Crystal, Symmetry, Theory, "Seebeck coefficient S (undoped, DOS scattering, 300 K) [μV/K]", "Seebeck coefficient S (undoped, DOS scattering, 600 K) [μV/K]", "Seebeck coefficient S (undoped, DOS scattering, 900 K) [μV/K]"
CoP3, Im-3, HSE06 + spin-orbit coupling, 316, 190, 144